Computed values

With HSE06, we obtain for a tin–silicon defect pair (Sn(Si)–Si(i)) in Si an E_bind (energy released on pairing) for E_F at the VBM of 0.11 eV, an E_bind (energy released on pairing) for E_F at midgap of 0.11 eV, an E_bind (energy released on pairing) for E_F at the CBM of -0.07 eV and an E_bind (energy released on pairing) for neutral pair from neutral constituents of -0.05 eV.
With HSE06, we obtain for an arsenic–magnesium defect pair (As(Si)–Mg(Si)) in 4H-SiC [P6_3mc] an E_bind (energy released on pairing) for As(Si)[+1] + Mg(Si)[0] -> (As(Si)-Mg(Si))[+1] of 0.16 eV, an E_bind (energy released on pairing) for As(Si)[+1] + Mg(Si)[-1] -> (As(Si)-Mg(Si))[0] of 0.50 eV and an E_bind (energy released on pairing) for As(Si)[+1] + Mg(Si)[-2] -> (As(Si)-Mg(Si))[-1] of 0.88 eV.
Calculations on a fluorine–strontium defect pair (F(O)–Sr(Hf)) in m-HfO2 with r2SCAN (remark: the host may rearrange around F_O–Sr_Hf(+2); a lower state of F_O–Sr_Hf(+2) may be missing; the host may rearrange around Sr_Hf(+1)) yield an E_bind (energy released on pairing) for F(O)[+1] + Sr(Hf)[+1] -> (F(O)-Sr(Hf))[+2] of 0.14 eV.
With HSE06, we obtain for a vacancy–vacancy defect pair (V(O)–V(O)) in hexagonal La2O3 [P-3m1] (remark: v_O–v_O(+4) may not be converged) an E_bind (energy released on pairing) for V(O)[+2] + V(O)[+2] -> (V(O)-V(O))[+4] of -0.80 eV.